intermetallic CoNi$_{6}$Ga in P4/mmm by r²SCAN => average volume per atom 10.9 Å3/atom
Tl$_{6}$AtBr$_{5}$ in C2/m by r²SCAN => r2SCAN gap without SOC 2.21 eV
MgBeO2 in Pna21, Mg vacancy, in the growth that favours it most by r²SCAN with HSE06 band edges => charge-state +3 formation energy (E$_{F}$ at the VB maximum) 1.61 eV, charge-state +2 formation energy (E$_{F}$ at the VB maximum) 1.75 eV, charge-state +1 formation energy (E$_{F}$ at the VB maximum) 2.58 eV, charge-state -1 formation energy (E$_{F}$ at the VB maximum) 4.48 eV, charge-state -2 formation energy (E$_{F}$ at the VB maximum) 7.46 eV
Ca2H2(CN2) in P-3m1 by r²SCAN => ab-plane hole mass 2.5 m_e, hole eff. mass (c direction) 0.83 m_e
CdGe2Se2 in P-3m1, (0001) surface by r²SCAN => work function 4.03 eV
MnPa$_{2}$MoO$_{8}$ (manganese protactinium molybdenum oxide) in I$\bar{4}$m2 by HSE06 => calculated E$_{g}$ 3.13 eV
Ca3OsO6 in P21/c by r²SCAN => magnitude of the Os spin magnetic moment with spin-orbit coupling 0.84 Bohr magnetons
calcium pyrovanadate in C2/m by GGA-PBEsol => average volume per atom 14.5 Å3/atom
KHfS3 in C2/c by r²SCAN+rVV10 => E$_{f}$ -1.58 eV per atom
intermetallic Mn$_{2}$Pd$_{6}$Cu in P4$_{2}$/mnm by r²SCAN => bulk modulus K 161 GPa
Tl$_{3}$La$_{2}$PmS$_{6}$ (thallium lanthanum promethium sulfide) in C2/m by r²SCAN+rVV10 shifted to the HSE06 gap => refractive index extrapolated to infinite wavelength 2.53, optical dielectric constant 6.41, RI at 589 nm 2.70, birefringence in the long-wavelength limit 0.013, birefringence value (Δn) at λ = 589 nm 0.017, threshold energy for direct absorption of 1 per micrometer 3.28 eV
Y$_{4}$MgCr$_{3}$O$_{12}$ (yttrium magnesium chromium oxide) in P$\bar{1}$ by r²SCAN+U => N$_{V}$ (300 K) 2.5e+20 cm⁻³, splitting between the top valence band and the next same-spin band 0.02 eV, magnitude of the VBM offset between spin channels 0.10 eV
Cu2NiSnO4 in P2/m, gap: G0W0, wavelength: 248, period: 100, width: 30, height: 150 by r²SCAN with the gap of VASP's G0W0@r²SCAN, with independent particles => index of refraction of the film at 248 nm 2.49, imaginary refractive index k of the film at 248 nm 1.53
(211) intermetallic Li$_{4}$BaPd$_{2}$ surface in P4$_{2}$/mnm by r²SCAN => work function 2.84 eV
RbTlIrCl$_{6}$ (rubidium thallium iridium chloride) in P312 by r²SCAN+rVV10 => closest Ir–Cl contact distance 2.33 angstrom, closest Tl–Cl contact distance 2.93 angstrom, closest Rb–Cl contact distance 3.22 angstrom
SrPt5 in P6/mmm by SCAN => mean density of states in a window of roughly ±0.2 eV centred on E$_{F}$ 0.481 states/eV per atom
intermetallic Mg$_{3}$Ag$_{4}$ in I4/mmm by r²SCAN => average volume per atom 17.9 Å3/atom
Cu$_{2}$FeAsO$_{6}$ in P1 by HSE06 => calculated direct band gap 2.84 eV
GaInS2 in R3m by PET-OMat-S (machine-learned potential) => average volume per atom 22.2 Å3/atom
intermetallic ZrCuAgIn in F$\bar{4}$3m by r²SCAN => average volume per atom 17.9 Å3/atom
YBiO$_{2}$S in P3m1 by r²SCAN => closest Y–O contact distance 2.28 angstrom, closest Bi–O contact distance 2.33 angstrom, closest Y–S contact distance 2.87 angstrom
K$_{4}$NaLiB$_{2}$P$_{4}$ in Cm, at a pressure of 2 GPa by LDA => conduction-band effective mass 0.85 m_e
Ba2H2BrI in P4mm by HSE06 => calculated E$_{g}$ 4.00 eV
Zn$_{2}$OSe in I$\bar{4}$2d by r²SCAN => E$_{f}$ -1.14 eV per atom